* Ga4GeTe4 (I-4): r2SCANh, of the electrons alone, at long wavelengths optical anisotropy Δn 0.020, refr. index 3.138
* F4 Li1 Lu1 (P2_1/c): r2SCAN, of the electrons alone, at long wavelengths optical anisotropy Δn 0.033, refr. index 1.524; vs experiment: F4 Li1 Lu1 (scheelite, I41/a): refractive index = 1.468 (at 632.8 nm, in the basal plane, 300 K)
* Ra2CoO3 (Immm): HSE06, on the structure from r2SCAN+rVV10, of the electrons alone, at long wavelengths optical anisotropy Δn 0.030, refr. index 2.080
* Mg1 O3 Zr1 (R3c): HSE06, of the electrons alone, at long wavelengths optical anisotropy Δn 0.031, refr. index 1.952
* Ga1 Li3 O5 Si1 (Pna2_1): HSE06, of the electrons alone, at long wavelengths optical anisotropy Δn 0.026, refr. index 1.639
* Co1 Ge1 Na2 O4 (Pmn2_1): HSE06, on the structure from r2SCAN+U, of the electrons alone, at long wavelengths optical anisotropy Δn 0.108, refr. index 1.676
* B1 Cu1 F5 (P-1): HSE06, on the structure from r2SCAN+U+rVV10, of the electrons alone, at long wavelengths optical anisotropy Δn 0.066, refr. index 1.419
* Nb2 O7 Sr2 (P-1): r2SCAN, of the electrons alone, at long wavelengths optical anisotropy Δn 0.070, refr. index 1.935; vs experiment: Nb2 O7 Sr2 (Cmc21): refractive index = 2.17 (at 589 nm, greatest principal value)